At the r²SCAN+rVV10 level, K₂AgTaSe₄ (Fddd) shows a unit-cell volume (Z = 8) of 1905 Å³ and a volume per atom of 29.77 Å³.